[vdW-DF-cx] Zr2Co2Au [Immm]: magnetic moment = 0.41 μB per formula unit
[r2SCAN+rVV10] Pt2In2Te5 [C2/m]: magnetic moment = 0.00 μB per formula unit